Calculated properties

formula	space group	system	theory	remark	result
BaF4	R-3m	-	DFT (r2SCAN)	-	electron mass (along c) 1.2 m_e
Y2O3(110) (Ia-3) on top of MgTiO3(10-14) (R-3)	-	-	r2SCAN+rVV10	-	work of separation 1.68 J/m²; shortest distance across 1.87 Å; interface dipole -1.79 eV
rubidium sodium osmium fluoride RbNaOsF6	P312, no. 149	-	r2SCAN shifted to the HSE06 gap	-	calculated onset above band gap 0.03 eV; onset of direct absorption at 10 per μm 7.11 eV; direct absorption at 589 nm 0.00 per μm; efficiency of an ideal solar cell 0.5 μm thick by direct absorption 2.2 %
intermetallic ScTi2Ga2	P4/mbm, no. 127	-	DFT (r2SCAN)	With all its spins parallel, the crystal lies 39 meV per spin above this order in r2SCAN, which is far more than in the model. So its spins don't follow the model, and none of these values can be relied on	mean spins with what they induce (Ti) 2.74 μB
europium erbium sulfide EuEr2S4	Pnma, no. 62	-	r2SCAN shifted to the HSE06 gap	-	refractive index at 589 nm (along a) 2.57; refractive index at 589 nm (along b) 2.27; refractive index at 589 nm (along c) 2.44
scheelite-type HfSiO4	I41/a	(101) surface, ending in HfO over O	DFT (r2SCAN)	-	filled surface states above valence top 0.45 eV; empty surface states below conduction bottom 0.64 eV; tensile surface stress averaged over directions 1.1 N/m
NbVMo3	Cmcm	-	DFT (r2SCAN)	-	unscreened plasma energy of free electrons 7.07 eV; least unscreened plasma energy over polarisations 6.37 eV; lowest plasmon 11.26 eV; plasmonic quality −ε1/ε2 at 633 nm 0.09; sunlight absorbed by an opaque piece 32 %; daylight through a 10 nm film 14 %
yttrium indium hafnium selenide Y3In3HfSe8	R-3m, no. 166	-	r2SCAN+rVV10	-	elastic constant (C11) 79.6 GPa; elastic constant (C12) 19.2 GPa; elastic constant (C13) 19.2 GPa; elastic constant (C33) 62.3 GPa; elastic constant (C44) 23.1 GPa; elastic constant (C14) -8.2 GPa
intermetallic Sc2Zn6Sn3	P-62m, no. 189	-	DFT (r2SCAN)	-	states at the Fermi level 0.22 per eV per atom
In4GaP4Bi	R3m	-3% biaxial strain in the (0001) plane	SCAN+rVV10	-	density of states within about 0.2 eV of the Fermi level 0.175 states/eV per atom
strontium platinum zinc silicide Sr2Pt4ZnSi3	P-4m2, no. 115	-	DFT (r2SCAN)	-	interband ε2 (3 eV) 7.2; interband ε2 (5 eV) 5.1
cobalt gold telluride CoAuTe4	C2/m, no. 12	-	r2SCAN+rVV10	-	electrons per atom (filled shells, Co 3d) 8.0; band centre from the Fermi level (filled shells, Co 3d) -1.80 eV; electrons per atom (filled shells, Au 5d) 9.5; band centre from the Fermi level (filled shells, Au 5d) -4.94 eV; electrons per atom (filled shells, Te 5s) 1.9; band centre from the Fermi level (filled shells, Te 5s) -11.67 eV
Nb3C2As	P63/mmc, no. 194	-	DFT (r2SCAN)	-	permittivity at 633 nm (ε1) -8.2; permittivity at 633 nm (ε2) 29
YbAuSi	Imm2	-	DFT (r2SCAN)	-	resistivity times mean free path along worst axis 25.3 ×10⁻¹⁶ Ω m²
calcium zirconium oxide CaZrO3	R-3, no. 148	at 300 kelvin	DFT (r2SCAN)	-	frequency below which heat is carried in 100 nm grains (50%) 96 cm-1; frequency below which heat is carried in 100 nm grains (90%) 242 cm-1
BaSrNi2O6	Fm-3m	-	rev-vdW-DF2+SOC	-	largest spin moment on one atom 0.418 μB; largest orbital moment on one atom, in size 0.062 μB
CoSi	Pnma	(100) surface, 5.3 Å film	DFT (LDA)	-	density of states within about 0.2 eV of the Fermi level 1.155 states/eV per atom; spin polarisation near the Fermi level -39.17 %; largest spin moment on one atom 0.777 μB
strontium aluminum germanide Sr3Al2Ge4	C2/m, no. 12	free holes	HSE06 with spin–orbit coupling	-	Seebeck coefficient at 600 K (doping 1e+18 per cm³) -5 μV/K; Seebeck coefficient at 600 K (doping 1e+19 per cm³) 16 μV/K; Seebeck coefficient at 600 K (doping 1e+20 per cm³) 94 μV/K; Seebeck coefficient at 600 K (doping 1e+21 per cm³) 54 μV/K
PdCuBe4	F-43m	-	DFT (r2SCAN)	-	density 6.08 g/cm³; energy above competing phases -6 meV/atom; cohesive energy 4.17 eV/atom; states at Fermi level 0.23 per eV per atom
intermetallic SrCuAu4Ga2	R-3m, no. 166	-	DFT (r2SCAN)	-	interband ε2 (3 eV) 7.9; interband ε2 (5 eV) 4.7
Pb3Ge5Se2Te6	Cm, no. 8	[100] axis strained uniaxially by -1%	DFT (r2SCAN)	-	calculated band gap 0.60 eV
gadolinium boride GdB6	Pm-3m, no. 221	-	r2SCAN0	-	calculated band gap 0.00 eV
MgMn2O8	-	W substituting for Mn in a sheet, 1 in 6	HISS	doubtful	ionization potential 9.57 eV
C8H10CdClN5O2S2	P21	-	r2SCAN+rVV10	-	bulk over shear modulus 2.17; longitudinal sound speed 3.83 km/s; transverse sound speed 2.04 km/s; mean sound speed 2.28 km/s; Debye temperature 308 K; minimum lattice thermal conductivity 0.90 W/(m K)
corundum (Al2O3)	-	substitutional B on the Al site, at the chemical potential limit most favorable to the defect	r2SCAN with HSE06 band edges	-	formation energy with Fermi level in mid gap 2.17 eV
lithium nickel platinum oxide Li3Ni2PtO6	C2/m, no. 12	-	r2SCAN+U	-	calculated whole band gap of the insulating spin 3.08 eV
magnesium telluride MgTe	P42/mnm, no. 136	(001) slab, MgTe-terminated, with MgTe beneath, from the bulk band edges	r2SCAN+rVV10	-	surface ionization energy 5.83 eV
In4GaP3Sb2	R3m, no. 160	at a pressure of 8 GPa	DFT-PBEsol	-	volume 24.8 Å³ per atom
CuSeF6	P-1, no. 2	-	r2SCAN shifted to the HSE06 gap	-	refractive index at 589 nm (perpendicular to the ac plane) 1.72; refractive index at 589 nm (at 7° from a) 1.91; refractive index at 589 nm (at 8° from c) 1.93
zinc scandium sulfide Zn2Sc2S5	Cm, no. 8	-	r2SCAN+rVV10	-	energy above competing phases 16 meV/atom
amorphous LaAlO3	-	substitutional Bi on the La site	hybrid DFT (HSE06)	this method missed its lab check; a learned potential made the glass; often inside a band	standard deviation over sites of the vertical level above valence band (charge +1 to +2) 0.15 eV; standard deviation over sites of the vertical level above valence band (charge 0 to +1) 0.07 eV
lanthanum nickel iodide La5NiI5	C2/m, no. 12	-	hybrid DFT (HSE06)	-	volume 34.7 Å³ per atom